crystal; symmetry; theory; result
Al4AsB2N5; P3m1, no. 156; optPBE-vdW; "cell volume 132.5 Å³; number of atoms in the cell 12"
CaCd2P2; P-3m1, no. 164; PBEsol; "unit cell volume 108.2 Å³; number of formula units Z 1; volume per atom 21.63 Å³"
C2LaNi; Amm2, no. 38; PBEsol; "volume of the conventional unit cell 107.8 Å³; number of formula units Z 2"
AlGa3N4; Pm-3m, no. 221; PBE; "unit cell volume 75.51 Å³; number of formula units Z 1"
Ga2Al4P3As3; P3m1; r²SCAN; unit-cell volume (12 atoms) 259.5 Å³
BiGeSbSe4; Pm, no. 6; r2SCAN+rVV10; "unit cell volume 373.3 Å³; number of atoms in the cell 14"
VMn2GaO6; R3; PBEsol; "unit cell volume (hexagonal axes) 299.5 Å³; number of atoms in the cell 30"
Li2MgPt; Fm-3m, no. 225; PBE; "unit cell volume (16 atoms) 236.2 Å³; volume per atom 14.76 Å³"
Ta2W3Mo4; P-3m1; BEEF-vdW; cell volume V (9 atoms) 147.9 Å³
GeSn7; P-43m, no. 215; PET-OMat-S (machine-learned potential); "unit cell volume 280.9 Å³; number of atoms in the cell 8"
GeMgNi4; P-6m2, no. 187; r²SCAN; "cell volume 70.68 Å³; number of atoms in the cell 6; volume per atom 11.78 Å³"
BiInO8Ta2; P-1, no. 2; r²SCAN; "unit cell volume 306.0 Å³; number of formula units Z 2"
NaYbP2S6; P-1; r²SCAN; "unit cell volume 451.4 Å³; number of formula units Z 2"
PtRhSr4; C2/c, no. 15; r²SCAN; "unit cell volume 777.1 Å³; number of atoms in the cell 24"
CoPd9Pt2; P4/mmm, no. 123; r²SCAN; "volume of the unit cell 177.2 Å³; number of atoms in the cell 12"
Nb2Se3Te5W2; Pm, no. 6; rVV10; "unit-cell volume 306.1 Å³; number of formula units Z 1"